PBEsol predicts that HoNi2B2C [I4/mmm] has a volume of the unit cell (12 atoms) of 125.6 Å³.
SevenNet-l3i5 (machine-learned potential) gives tetragonal YTi2Ir2 [#139] (remark: doubtful: it relaxed to a cell whose proportions differ from the given one's by over 8%) a unit cell volume of 196.3 Å³ and a number of formula units Z of 2.
PBEsol gives trigonal SrMn2As2 [#164] (remark: not the ground state) a conventional cell volume (Z = 1) of 98.16 Å³.
HSE06 gives orthorhombic CsCuCd2Se3 [#40] a unit-cell volume of 811.4 Å³, a number of atoms in the cell of 28 and a volume per atom of 28.98 Å³.
SOGGA gives tetragonal Sr3CaH8 [#139] a conventional cell volume of 367.9 Å³ and a number of formula units Z of 2.
r²SCAN predicts that Sr3CaAu2Sb2 [P-4m2] has a unit-cell volume of 236.3 Å³, a number of formula units Z of 1 and a volume per atom of 29.53 Å³.
PET-OMAD-S (machine-learned potential) gives trigonal In4GaAs3N8 [#156] a cell volume of 231.3 Å³, a number of atoms in the cell of 16 and a volume per atom of 14.45 Å³.
r²SCAN predicts that VNbN2 [P-6m2] has a cell volume of 38.94 Å³ and a number of formula units Z of 1.
rev-vdW-DF2 predicts that monoclinic Ba2Sr2AsSe2I [#10] has a unit cell volume of 291.9 Å³ and a number of atoms in the cell of 8.
PET-OMat-S (machine-learned potential) gives CaC2-II [#15] a cell volume of 194.8 Å³ and a number of atoms in the cell of 12.
PET-OMat-S (machine-learned potential) gives trigonal TaSiC2 [#156] a unit cell volume (12 atoms) of 148.9 Å³.
HSE06 predicts that Cu3Mn [R-3m] (remark: not the ground state) has a unit cell volume (hexagonal axes, 12 atoms) of 159.1 Å³.
r²SCAN predicts that trigonal LaCrIrO6 [#149] has a unit cell volume (Z = 1) of 117.6 Å³.
r²SCAN gives TiAg3 [P4/nmm] a unit-cell volume of 137.7 Å³ and a number of atoms in the cell of 8.
r²SCAN predicts that monoclinic Ba2InTaS6 [#14] has a volume of the conventional unit cell (20 atoms) of 490.0 Å³.
vdW-DF predicts that CsKIn2F6 [R3] has a unit-cell volume (hexagonal axes, 30 atoms) of 643.8 Å³.
rigid-ion Morse (force field) predicts that monoclinic ordered Zr0.5Ti0.5O2 [#13] has a volume of the conventional unit cell (12 atoms) of 154.1 Å³.
r²SCAN gives Ti6InSb [Amm2] a cell volume V (Z = 2) of 287.5 Å³.
PBEsol predicts that Co2Cu [P2/m] has a cell volume V of 64.32 Å³ and a number of formula units Z of 2.
GFN1-xTB (tight binding) predicts that rhombohedral In4P2AsSb [#160] has a volume of the unit cell (hexagonal axes) of 687.4 Å³ and a number of formula units Z of 3.
r²SCAN predicts that monoclinic Zr2Fe2Si2C [#12] has a conventional cell volume of 195.9 Å³ and a number of atoms in the cell of 14.
r2SCAN+U gives Na2Co3Cl8 [R-3m] a volume of the unit cell (hexagonal axes, 39 atoms) of 879.5 Å³.
r²SCAN predicts that monoclinic KBe2AlF8 [#12] has a unit cell volume of 309.4 Å³ and a number of formula units Z of 2.
PBE predicts that rhombohedral Ta3WMoC4 [#160] has a volume of the unit cell (hexagonal axes) of 314.8 Å³ and a number of formula units Z of 3.